First-principles data

- monoclinic HfTe3 (P21/m): r²SCAN+D4 Wulff shape elongation 2.35, Wulff shape flatness 1.6, area fraction of the dominant facet family in the Wulff shape 43 %, weighted surface energy γ̄ (Wulff shape) 0.26 J m⁻², formation energy at a particle size of 5 nm -0.652 eV atom⁻¹, sphericity Ψ of the equilibrium particle shape 0.78
- tetragonal Hf2TiO6 (P42/mnm): r²SCAN+rVV10 Wulff shape elongation 1.37, Wulff shape flatness 1, area fraction of the dominant facet family in the Wulff shape 53 %, weighted surface energy γ̄ (Wulff shape) 1.384 J m⁻², formation energy at a particle size of 5 nm -3.511 eV atom⁻¹, sphericity Ψ of the equilibrium particle shape 0.90